Simulation summary

Crystal; Space group; System; observed; Functional; Result
rhombohedral PtNiGe2Si2; R-3m, #166; uniaxial strain ε = -1.2% along [0001]; -; r²SCAN; "lattice constant a 4.076 Å; lattice constant c 19.56 Å; density 8.060 g/cm³; mean distance to the nearest neighbour 2.435 Å; shortest distance from Si to its first shell of neighbours 2.393 Å; longest distance from Si to its first shell of neighbours 2.507 Å"
trigonal MnS2; P-3m1, #164; -; MnS2 (Pa-3): density = 3.46 g/cm³; r²SCAN+rVV10; "lattice constant a 3.359 Å; lattice constant c 5.607 Å; density 3.608 g/cm³; mean distance to the nearest neighbour 2.338 Å; mean distance from S to its 3 nearest neighbours 2.338 Å"
Cu2HgBrCl2I; P1; -0.8% biaxial strain in the (001) plane; -; HSE; "lattice constant a 5.848 Å; lattice constant b 5.899 Å; lattice constant c 6.898 Å; density 5.059 g/cm³; mean distance to the nearest neighbour 2.439 Å; shortest distance from Cl to its first shell of neighbours 2.325 Å"
tetragonal MgZn6O7; I-4m2, #119; iron on the zinc site (site 3 of 3), dopant: Fe, 8.33%; -; r²SCAN; "lattice constant a 3.233 Å; lattice constant c 31.73 Å; mean distance from the doped site to its 4 nearest neighbours 1.979 Å; change in volume per atom 0.435 %"
orthorhombic CaMn2Ge2; Fmmm, #69; -; -; r²SCAN; "lattice constant a 5.943 Å; lattice constant b 5.948 Å; lattice constant c 10.95 Å; density 5.067 g/cm³; mean distance to the nearest neighbour 2.688 Å; mean distance from Mn to its 4 nearest neighbours 2.550 Å"
orthorhombic Rb2LiBi; Cmcm, #63; (001)-plane biaxial strain: -1%; -; HSE; "lattice constant a 11.15 Å; lattice constant b 8.837 Å; lattice constant c 6.680 Å; density 3.905 g/cm³; mean distance to the nearest neighbour 3.250 Å; shortest distance from Bi to its first shell of neighbours 2.744 Å"
WMo2Se4Te2; -; sulfur on the selenium site (site 2 of 4) in a sheet, sublattice concentration 1/12; -; r²SCAN; "lattice constant a 3.393 Å; lattice constant b 17.57 Å; height between the outermost atoms 3.617 Å; mean distance from the doped site to its 3 nearest neighbours 2.404 Å; change in area per atom -0.545 %"
orthorhombic VCr; Imma, #74; -; -; r²SCAN; "lattice constant a 2.893 Å; lattice constant b 4.023 Å; lattice constant c 8.357 Å; density 7.030 g/cm³; mean distance to the nearest neighbour 2.467 Å; shortest distance between two atoms 2.455 Å"